DFT results

monoclinic PdNiCo₄Fe₆ (C2/m)
functional: SCAN+rVV10
DOS within ~0.4 eV of E_F: 0.671 states/eV per atom
spin polarization near the Fermi level: -62.86 %
largest on-site spin moment: 3.005 μB

monoclinic PtPdCoFe₃ (P2/m), 2:2 superlattice
functional: r2SCAN meta-GGA
DOS within ~0.4 eV of E_F: 0.498 states/eV per atom
spin polarization near the Fermi level: -51.29 %
largest on-site spin moment: 3.115 μB

rhombohedral SmLiTe₂ (R3̄m)
functional: r2SCAN+SOC
DOS within ~0.4 eV of E_F: 0.966 states/eV per atom
largest on-site spin moment: 5.149 μB
largest absolute orbital contribution to an atom's magnetic moment: 1.088 μB

tetragonal SnCo₂Mn (P4/mmm)
functional: vdW-DF2
DOS within ~0.4 eV of E_F: 0.726 states/eV per atom
spin polarization near the Fermi level: 14.79 %
largest on-site spin moment: 3.204 μB
experiment: SnCo2Mn (L2_1, Fm-3m): ordered moment 3.6 μB (for Mn)

triclinic Y₆As₂Sb₃Bi (P1̄), neutral bismuth antisite on the antimony site (site 1 of 2), 36-atom supercell
functional: DFT-LDA
DOS within ~0.4 eV of E_F: 0.159 states/eV per atom

Ti3Nb2Ge3 (P63/mcm), neutral Nb-on-Ti antisite, 32-atom cell
functional: HSE06 hybrid DFT
DOS within ~0.4 eV of E_F: 0.523 states/eV per atom

rhombohedral SnPt₃Sr₂ (R3̄m), sodium substitutional on strontium, 1/8 substitution
functional: HSE06 hybrid DFT
DOS within ~0.4 eV of E_F: 0.326 states/eV per atom

Ta8AlGaGe2 (P422), -1.2% biaxial strain in the (001) plane
functional: HISS+SOC
DOS within ~0.4 eV of E_F: 0.382 states/eV per atom
elastic strain energy: 6.994 meV atom⁻¹
avg. in-plane stress (+ = tension): -5.637 GPa